DFT results

compound, symmetry, method, remark, result
K2Ni4TeSe3, #38, SevenNet-0 (machine-learned potential), doubtful: it relaxed to a cell whose proportions differ from the given one's by over 8%, unit-cell volume 446.8 Å³; number of atoms in the cell 20; volume per atom 22.34 Å³
KTlCu4Nb2S8, #6, DFT-PBEsol, -, unit-cell volume (16 atoms) 359.8 Å³
L10 FeNi, #123, DFT-r2SCAN, -, unit-cell volume (Z = 1) 22.32 Å³
InB5N5P, P3m1, DFT (LDA), -, unit-cell volume 123.3 Å³; number of atoms in the cell 12; volume per atom 10.27 Å³
K2AgAu2, #71, r2SCAN+rVV10, -, unit-cell volume 267.0 Å³; number of formula units Z 2
KSb2, #227, WC, -, unit-cell volume (Z = 8) 752.8 Å³
orthorhombic Ca2Si, #62, DFT-r2SCAN, -, unit-cell volume (12 atoms) 330.5 Å³
ScAlSF4, #123, DFT-r2SCAN, -, unit-cell volume 99.68 Å³; number of formula units Z 1
AgPtSbO6, #163, DFT-r2SCAN, -, unit-cell volume 218.0 Å³; number of formula units Z 2
PbGeF6, #166, r2SCAN+rVV10, -, unit-cell volume (hexagonal axes) 301.0 Å³; number of formula units Z 3
diamond-cubic Ge, Fd-3m, DFT (LDA), -, unit-cell volume 178.7 Å³; number of atoms in the cell 8
CsPt4CdB2, #121, DFT-r2SCAN, -, unit-cell volume (16 atoms) 337.6 Å³; volume per atom 21.10 Å³
TiMoN2, #123, DFT-PBE, -, unit-cell volume 39.80 Å³; number of formula units Z 1
Na2HfGeO5, P212121, r2SCAN+rVV10, -, unit-cell volume (36 atoms) 465.8 Å³; volume per atom 12.94 Å³
CuSi(OH)6, #1, r2SCAN+rVV10, -, unit-cell volume 96.60 Å³; number of formula units Z 1
SrGa3Te4, R-3m, r2SCAN+rVV10, -, unit-cell volume (hexagonal axes) 1600 Å³; number of formula units Z 6
Sr4Fe2Al2O11, #65, r2SCAN+U, -, unit-cell volume (38 atoms) 437.8 Å³
VWMn4, #164, MACE-MPA-0 (machine-learned potential), -, unit-cell volume (12 atoms) 146.1 Å³
ZrTe2, #227, DFT-r2SCAN, -, unit-cell volume (Z = 16) 1559 Å³
zinc-blende CdO, -, DFT-r2SCAN, -, unit-cell volume 130.5 Å³; number of atoms in the cell 8; volume per atom 16.31 Å³
PdTe5, #164, r2SCAN+rVV10, -, unit-cell volume 334.3 Å³; number of atoms in the cell 12
Ra2TlTaO6, #225, PET-MAD-S 1.6 (machine-learned potential), -, unit-cell volume 630.9 Å³; number of formula units Z 4
HgZnSeTe, #156, DFT-PBEsol, -, unit-cell volume 113.5 Å³; number of formula units Z 1
Sc4Al3Ga, #8, PET-OMat-S (machine-learned potential), -, unit-cell volume 320.8 Å³; number of atoms in the cell 16